At the r2SCAN level, Y3Au4Si4 (Immm) shows a reflectance at 450 nm of 39 %, a reflectance at 550 nm of 42 %, a reflectance at 633 nm of 40 % and a reflectance at 650 nm of 41 %.
According to r²SCAN+rVV10, KDyS₂ (101̄4) covered by zirconium tritelluride (001) has a shortest nearest-neighbour distance across the interface of 3.44 Å and an interface dipole potential of 0.07 eV.
According to r2SCAN, Nb₃C₂ (R3̄m) has a mass density of 7.75 g/cm³, a cohesive energy per atom of 7.54 eV per atom and a density of states at the Fermi level of 0.338 per eV per atom.
According to LDA, Al2SiS (I-42d) has a V/N of 21.0 Å3/atom.
At the r²SCAN+rVV10 level, Bi₃Te₄ (C2/m) shows a maximum ρλ over the transport axes of 130 ×10⁻¹⁶ Ω m².
At the r2SCAN level, Ti₂Co₂Zn (P4/mbm) shows a magnitude of C_Q(Co) of 39.2 MHz, a highest-frequency Co NQR line of 8.39 MHz, an EFG tensor eigenvalue V_zz for Zn of 8.48 ×10²¹ V/m², an asymmetry parameter of the electric field gradient at Zn of 0.00, a magnitude of C_Q(Zn) of 25.0 MHz and a highest-frequency Zn NQR line of 7.50 MHz.
According to N12, LiBa₂CuO₄ (P4/mmm) (remark: doubtful: the gap is so narrow that the bands may be inverted) has a harmonic mean of the directional hole effective masses of 1.207 m0.
At the r2SCAN level, the (001) face of LuFe₂Si₂ (I4/mmm) shows an E_surf of 2.08 J m-2.
At the r2SCAN level, Y₄BiSb₃ (R3̄m) shows a mass density of 6.36 g/cm³, an E_compound − E_competing phases of 1 meV atom⁻¹, a cohesive energy per atom of 4.63 eV per atom and a density of states at the Fermi level of 0.11 per eV per atom.
According to r2SCAN, the complex formed by Lu replacing Hf and a F interstitial in monoclinic HfO₂ (remark: the host may rearrange around Lu_Hf–F_i(-1); Lu_Hf–F_i can rearrange into a lower defect) has a charge-state transition level (-/2-) referenced to the VBM of 0.94 eV.
According to r2SCAN, CuMg₃O₄ (Pm3̄m) has a real part ε_1 of the complex permittivity for 633 nm light of -0.77 and an absorptive part ε_2 of the complex permittivity for 633 nm light of 0.72.
According to r2SCAN, Si (P2₁/m) has an energy above the convex hull of 94 meV atom⁻¹, a cohesive energy per atom of 4.57 eV per atom and a mass density of 2.25 g/cm³. When Si (cubic, Fd-3m) is measured, the density is 2.33 g/cm³ (298 K). When Si (phase not stated) is measured, the cohesive energy is 108 kcal/mol (heat of atomisation).